First-principles data

orthorhombic MgOs$_3$B$_4$ (magnesium osmium boride) (Cmcm)
functional: HSE06 with spin–orbit coupling
Seebeck coefficient at zero doping and 300 K with 1/τ(E) ∝ DOS(E): -6 μV/K
Seebeck coefficient at zero doping and 600 K with 1/τ(E) ∝ DOS(E): -9 μV/K
Seebeck coefficient at zero doping and 900 K with 1/τ(E) ∝ DOS(E): -10 μV/K

monoclinic Ba$_2$Sc$_2$B$_4$O$_{11}$ (C2/c), $\mathrm{V_{B}}$, crystallographic site 8f, atomic coordinates (0.05, 0.33, 0.91)
functional: r2SCAN with HSE06 band edges
charge-state transition level (2+/+) referenced to the VBM: 0.55 eV
charge-state transition level (2+/+) under the CBM: 4.77 eV
charge-state transition level (+/0) referenced to the VBM: 1.49 eV
charge-state transition level (+/0) under the CBM: 3.83 eV
charge-state transition level (0/−) referenced to the VBM: 2.20 eV
charge-state transition level (0/−) under the CBM: 3.12 eV

CuF3 (R-3c), at 300 K
functional: DFT (r2SCAN)
lattice contribution to the thermal conductivity parallel to a: 12 W/(m K)
phonon thermal conductivity along b: 12 W/(m K)
lattice thermal conductivity κ$_l$ in the c direction: 21 W/(m K)

(01$\bar{1}$8) rhombohedral ordered Hg$_{0.5}$Cd$_{0.5}$Te surface (R3m)
functional: DFT (r2SCAN)
surface energy per unit area: 0.21 J/m^2

tetragonal Ca$_2$Au$_4$Ga$_3$Sb (calcium gold gallium antimonide) (P$\bar{4}$m2)
functional: DFT (r2SCAN)
Bader volume averaged over Ca sites: 14.9 Å^3
Bader volume averaged over Au sites: 27.1 Å^3
Bader volume averaged over Ga sites: 16.9 Å^3
Bader volume averaged over Sb sites: 25.7 Å^3

A-lanthanum(III) oxide, ($\mathrm{Al_{La}}$–$\mathrm{O_{i}}$) defect complex
functional: hybrid DFT (HSE06)
remark: shallow levels aren't counted
lowest stable q: -2 e

tetragonal InCuSiS$_4$ (I$\bar{4}$)
functional: hybrid DFT (HSE06)
calculated E$_g$ (direct): 2.80 eV

monoclinic BaHfP$_2$ (barium hafnium phosphide) (C2/m)
functional: r2SCAN+D3(BJ)+SOC
mean density of states in a window of roughly ±0.4 eV centred on E$_F$: 0.156 states/eV per atom

monoclinic Ca$_3$S$_2$Cl$_2$ (C2/m)
functional: r2SCAN+rVV10
V$_{zz}$ at the S nucleus: -0.42 ×10²¹ V/m²
η of the EFG at S: 0.04
modulus of the sulfur nuclear quadrupole coupling e²Qq/h: 0.710 MHz
highest S NQR frequency: 0.355 MHz
V$_{zz}$ at the Cl nucleus: 1.97 ×10²¹ V/m²
η of the EFG at Cl: 0.01

monoclinic ScOsO$_4$ (scandium osmium oxide) (P2$_1$/c)
functional: r2SCAN shifted to the HSE06 gap
refractive index in the long-wavelength limit: 2.71
ε$_∞$: 7.34
RI at 589 nm: 3.49
static electronic birefringence: 0.313
double refraction for 589 nm light: 1.038
threshold energy for direct absorption of 1 per micrometer: 2.21 eV

IrInGa (P-62m)
functional: DFT (r2SCAN)
ε$_2$ at 0.5 eV excluding the intraband (Drude) term: 48
ε$_2$ at 0.75 eV excluding the intraband (Drude) term: 57
ε$_2$ at 1 eV excluding the intraband (Drude) term: 49
ε$_2$ at 1.25 eV excluding the intraband (Drude) term: 43
ε$_2$ at 1.5 eV excluding the intraband (Drude) term: 33
ε$_2$ at 2 eV excluding the intraband (Drude) term: 20

rhombohedral ordered GaSe$_{0.5}$S$_{0.5}$ (R3m), atomically thin sheet, N = 3 layers
functional: HSE06@PBE
remark: doubtful
surface ionization potential (IP): 6.31 eV

orthorhombic LaSi$_2$P$_6$ (Cmc2$_1$)
functional: DFT (r2SCAN)
elastic stiffness C44: 31.3 GPa
elastic stiffness C55: 38.1 GPa
elastic stiffness C66: 39.8 GPa

hexagonal copper chromium disulfide (P6$_3$mc)
functional: r2SCAN+rVV10, with HSE06's ε∞
low-frequency dielectric constant: 14.0

(10$\bar{1}$0) rhombohedral intermetallic LaAg$_2$Zn surface (R$\bar{3}$m), film thickness 7.9 Å
functional: HSEsol+SOC
mean density of states in a window of roughly ±0.2 eV centred on E$_F$: 0.599 states/eV per atom

Co2PtNi (I4/mmm)
functional: PET-OMat-S (machine-learned potential)
G$_{VRH}$: 94.33 GPa
E$_{VRH}$: 238.1 GPa
elastic modulus C$_{11}$: 251.7 GPa
elastic modulus C$_{12}$: 149.1 GPa
elastic modulus C$_{13}$: 114.0 GPa
elastic modulus C$_{33}$: 246.8 GPa

In5AsSb4 (I-4m2)
functional: DFT (PBEsol)
mean atomic volume: 33.4 Å^3/atom

triclinic LiNa$_3$TeO$_5$ (P$\bar{1}$)
functional: r2SCAN with spin–orbit coupling
valence-band spin splitting: 0.00 meV
valence-band spin-splitting strength α$_v$: 0.00 eV Å
magnitude of the conduction-band spin splitting: 0.00 meV
coefficient α of the linear-in-k spin splitting in the conduction band: 0.00 eV Å

Y2Ni2Rh5Zn (P4/mbm)
functional: DFT (r2SCAN)
average Bader charge of Y: 1.72 e
average Bader charge of Ni: -0.22 e
average Bader charge of Rh: -0.64 e
average Bader charge of Zn: 0.23 e

orthorhombic KIn$_2$Sn$_2$Cl$_7$ (potassium indium tin chloride) (Imm2)
functional: r2SCAN+rVV10
electron density-of-states effective mass: 4.2 m0
effective density of states at the conduction band edge at 300 K: 2.2e+20 cm^-3
splitting between the lowest and second-lowest conduction bands: 0.02 eV
hole effective mass m$_p$*: 0.70 m0
density of states effective mass of holes: 2.0 m0
hole effective density of states (Nv) at 300 K: 6.9e+19 cm^-3

cubic Co$_2$GaGe (cobalt gallium germanide) (Fm$\bar{3}$m)
functional: rev-vdW-DF2
lowest optical phonon frequency at Γ (imaginary shown as negative): 180.3 1/cm

(001) orthorhombic dibarium silicide surface (Pnma), Ba termination above Si, from the bulk band edges
functional: hybrid DFT (HSE06)
surface electron affinity: 1.63 eV

SrLaCu2Si2 (P-3m1)
functional: DFT (r2SCAN)
G-modulus: 42.2 GPa
Young's modulus: 106 GPa
transverse contraction ratio: 0.26
density: 5.13 g/cc
K: 71.7 GPa
universal elastic anisotropy (A$_U$): 0.06

D019 Co$_3$Mo
functional: optB86b-vdW
mean density of states in a window of roughly ±0.2 eV centred on E$_F$: 0.817 states/eV per atom
spin polarisation of the electronic states near the Fermi level: -3.15 %
highest spin magnetic moment among all atomic sites: 0.375 μB